DFT results

ScOF (scandium oxide fluoride) (Pmmn) | DFT-HSE06 | calculated least direct gap 6.54 eV
CaZnAs4 (I41/a) | DFT-HSE06 | calculated least direct gap 1.41 eV
KSrF3 (R3c) | DFT-r2SCAN | calculated least direct gap 7.00 eV
Cs4CuCl5 (Amm2) | DFT-HSE06 | calculated least direct gap 4.92 eV
Cs4Pb9 (I4mm) | DFT-HSE06 | calculated least direct gap 1.45 eV
Sn2(SO4)F2 (C2/c) | DFT-HSE06 | calculated least direct gap 4.85 eV
CaB2C4 (Amm2) | DFT-r2SCAN | calculated least direct gap 0.15 eV
PbF4 (lead(IV) fluoride) (I4/mmm) | r²SCANh | calculated least direct gap 4.08 eV | density 6.47 g/cm³ | energy above competing phases 10 meV/atom [measured: density 6.7 g/cm³]
LiBiNb2O7 (Aem2) | DFT-HSE06 | calculated least direct gap 3.97 eV | calculated band gap with spin-orbit coupling 3.76 eV | density 5.62 g/cm³ | energy above competing phases 24 meV/atom
stannite-type Cu2HgGeTe4 | DFT-HSE06 | calculated least direct gap 0.42 eV
CuSiBO4 (I-4) | DFT-HSE06 | calculated least direct gap 3.91 eV
Tl4CaF6 (R-3) | DFT-HSE06 | calculated least direct gap 4.73 eV
Li5V3O8 (P212121) | r²SCAN+U | calculated least direct gap 0.94 eV
NaCuTe (P-6m2) | DFT-HSE06 | calculated least direct gap 1.57 eV | calculated band gap with spin-orbit coupling 0.93 eV
ThNCl (thorium nitride chloride) (P4/nmm) | DFT-HSE06 | calculated least direct gap 4.08 eV | density 8.05 g/cm³ | energy above competing phases -299 meV/atom
BaGeOTeSe (P212121) | HSE06+D3 | calculated least direct gap 2.80 eV | density 5.50 g/cm³ | energy above competing phases -16 meV/atom